With GGA-PBEsol, we obtain for YTh3C4 [Cmmm] a ρ of 9.71 g/cc, a decomposition energy (negative if stable) of 82 meV/atom and a N(EF) of 0.54 per eV per atom.
With r2SCAN meta-GGA, we obtain for LaZn3Ga2 [C2/m] an unscreened free-electron (Drude) plasma energy of 3.77 eV, a smallest principal value of unscreened ħω_p of 3.27 eV, a ħω of the lowest plasmon of 13.02 eV, a solar energy absorption of an opaque layer of 40 %, a fraction of daylight transmitted by a 10-nm-thick film of 15 % and a hyperbolic spectral bandwidth Δ(ħω) of 0.00 eV.
With HSE06 hybrid DFT, we obtain for Ho3Pa3Hf2O16 [Im-3m] (remark: 4f levels left out) a theoretical Eg (direct) of 4.68 eV.
With r2SCAN meta-GGA, we obtain for a (112) slab of orthorhombic MgNiP (magnesium nickel phosphide) [#62] (spin-unpolarized) a workfunction of 4.09 eV.
With r2SCAN meta-GGA, we obtain for B-ditantalum pentoxide (under biaxial strain of +2% in the (100) plane, other dimensions fixed) an electron effective mass of 1.33 m_0.
Calculations on Pb2MgWO6 [Pnma] with r2SCAN meta-GGA yield a ΔE_hull of 0.0 meV/atom, an E_coh per atom of 5.34 eV per atom, a ρ of 9.14 g/cc and an energy of formation including the spin-orbit interaction of -2.032 eV per atom. When Pb2MgWO6 (C2221) is measured, the density is 9190 kg/m³, or 9.19 g/cm³.
Calculations on hole carriers in tetragonal ordered PbZr0.75Ti0.25O3 [#107] with r2SCAN + SOC yield a Seebeck coefficient S at T = 300 K and doping concentration 1e+18 cm⁻³ of 507 μV/K, a Seebeck coefficient S at T = 300 K and doping concentration 1e+19 cm⁻³ of 310 μV/K, a Seebeck coefficient S at T = 300 K and doping concentration 1e+20 cm⁻³ of 132 μV/K and a Seebeck coefficient S at T = 300 K and doping concentration 1e+21 cm⁻³ of 33 μV/K.
Calculations on LaFeSi2 [Cmcm] with r2SCAN + SOC yield a MCA constant of 0.12 MJ/m³ and a magnetic anisotropy energy (MAE) of 0.054 meV per magnetic atom.
Calculations on interstitial H next to interstitial H in Si2N2O [Cmc21] with HSE06 hybrid DFT yield a metastable (2+/+) double donor level above the valence band of 3.55 eV and a metastable (2+/+) double donor level below the conduction band of 3.05 eV.
Calculations on hexagonal intermetallic LaPt2Al3 [#191] with r2SCAN meta-GGA yield an optical absorption per unit volume of a small spherical particle in water between 400 and 700 nm of 24 μm²/μm³ and an optical absorption per unit volume of a small spherical particle in water between 700 and 1350 nm of 6.7 μm²/μm³.
With r2SCAN with HSE06 band edges, we obtain for P on the S site in β-cuprous thiocyanate [#186] a zero-phonon line energy E_ZPL for capture of an electron by the defect with charge 0 of 2.01 eV, a dFC (electron capture, initial charge state 0) of 0.12 eV, a PL band maximum ħω_max for radiative capture of a CBM electron in charge state 0 of 1.89 eV and a FWHM at 300 K of the luminescence from electron capture by a centre of charge 0 of 0.18 eV.
With GGA-PBEsol, we obtain for tetragonal intermetallic BaZnAl3 [#107] a lowest Γ-point phonon frequency excluding acoustic modes (imaginary reported as negative) of 103.3 cm-1, an ab-plane electron-phonon resistivity at 300 K of 16.01 micro-ohm cm, an e-ph resistivity at 300 K (I ∥ c) of 30.52 micro-ohm cm, an electron-phonon coupling parameter of 0.352 and a mean free path le of conduction electrons at 300 K of 10.21 nm.